Computed values

1. Rb₂CoO₃ (Cmce, orthorhombic): r²SCAN+U Pugh ratio (K/G) 2.10, P-wave velocity VP 3.85 km/s, shear-wave speed cs 2.08 km/s, Debye sound velocity vD 2.32 km/s, θD 259 K, minimum phonon thermal conductivity 0.63 W/mK
2. Li₃AuS₂ (Ibam, orthorhombic), CB electrons: HSE06 + spin-orbit coupling Seebeck coefficient at 300 K and a carrier concentration of 1e+18 cm⁻³ -435 μV K⁻¹, Seebeck coefficient at 300 K and a carrier concentration of 1e+19 cm⁻³ -243 μV K⁻¹, Seebeck coefficient at 300 K and a carrier concentration of 1e+20 cm⁻³ -87 μV K⁻¹, Seebeck coefficient at 300 K and a carrier concentration of 1e+21 cm⁻³ -15 μV K⁻¹
3. CsTlAg2I4 (I222): r²SCAN shifted to the HSE06 gap + spin-orbit coupling refractive index at 589 nm for light polarized along a 2.35, real part of the refractive index for E ∥ b at 589 nm 2.28, refractive index at 589 nm for light polarized along c 2.18
4. YB₆ (111) on a BaMg₂As₂ (0001) substrate: r²SCAN+rVV10 (remark: this method failed a lab check: work of separation) separation work 0.899 J/m2
5. barium trimolybdate (BaMo₃O₁₀) (P2₁/c, monoclinic), Y(Ba): r²SCAN with HSE06 band edges (remark: further charges may be stable) (+1/0) defect level above the top of the valence band 3.16 eV, (+1/0) defect level below the bottom of the conduction band 0.60 eV
6. Tb2Ni2In (P4/mbm): r2SCAN DOS(EF) 0.59 per eV per atom
7. InTe (100) on a LaOF (001) substrate: r²SCAN+rVV10 shortest interatomic distance across the interface 2.32 Å, interface dipole Δ -0.02 eV
8. NbRhP (Pnma), (012) surface: r2SCAN E_surf 2.0 J/m2
9. Y2Co2Sn (C2/c): r2SCAN DOS(EF) 0.45 per eV per atom
10. amorphous Ta₀.₅Si₀.₄₃Ti₀.₀₇O₂.₂₅: r²SCAN+rVV10 (remark: a learned potential made the glass) average Z*(O) -2.12 e, average Z*(Si) 3.83 e, average Z*(Ta) 5.64 e, average Z*(Ti) 4.42 e
11. ScHf₂Ru₄Al (R-3m, rhombohedral): r2SCAN ε″ (interband, 0.5 eV) 75, ε″ (interband, 0.75 eV) 45, ε″ (interband, 1 eV) 27, ε″ (interband, 1.25 eV) 17, ε″ (interband, 1.5 eV) 11, ε″ (interband, 2 eV) 12
12. Rb3PdH5 (P4/mbm), holes: HSE06 + spin-orbit coupling maximum power factor divided by relaxation time at 300 K 4.1 ×10¹⁰ W/(m K² s), maximum power factor divided by relaxation time at 600 K 10 ×10¹⁰ W/(m K² s), maximum power factor divided by relaxation time at 900 K 17 ×10¹⁰ W/(m K² s)
13. Zr6IrAl2 (P-62m): r2SCAN EFG Vzz (Al) 3.33 ×10²¹ V/m², asymmetry parameter of the electric field gradient at Al 0.00, magnitude of the Al quadrupole coupling constant 11.8 MHz, highest NQR transition frequency for Al 3.54 MHz
14. TaNi2Al5 (I4/mmm), at 6 GPa: HISS+SOC density of states within about 0.2 eV of the Fermi energy 0.181 states/eV per atom
15. PtSnSe₄ (P2/m, monoclinic): r²SCAN+rVV10 rigidity modulus 23.7 GPa, modulus of elasticity in tension 59.3 GPa, Poisson's ratio 0.25, D_calc 7.34 g/cm3, incompressibility K 27.0 GPa, universal anisotropic index 5.1
16. amorphous La₀.₅₅Si₀.₃₅Ti₀.₁O₁.₇₂₅: HSE06 (remark: a learned potential made the glass) theoretical Eg (with band tails) 5.090 eV